## WTe₂MoO₁₂ (space group P4/mmm)
MACE-MPA-0 (machine-learned potential) results
unit-cell volume (16 atoms): 225.5 Å³
volume per atom: 14.09 Å³

## AlB₂As₃ (space group P6̄m2)
PBE+D3(BJ) results
unit cell volume (Z = 2): 210.3 Å³

## AlFe₂B₂ (space group Cmmm)
PBEsol results
cell volume V (10 atoms): 88.97 Å³

## Sn₂Li₃Ag₃ (space group Pmm2)
PET-OMAD-S (machine-learned potential) results
volume of the unit cell: 138.4 Å³
number of formula units Z: 1

## Zr8ON2 (space group C2/m)
r2SCAN results
unit cell volume: 385.9 Å³
number of atoms in the cell: 22

## InMgRbBr₆ (space group P312)
PET-OMAD-S (machine-learned potential) results
volume of the conventional unit cell: 315.4 Å³
number of formula units Z: 1

## SnInCu₆ (space group P6̄m2)
GAM results
unit-cell volume: 119.3 Å³
number of atoms in the cell: 8
volume per atom: 14.91 Å³

## RhRuFe₂ (space group Fm3̄m)
r2SCAN results
cell volume: 214.9 Å³
number of atoms in the cell: 16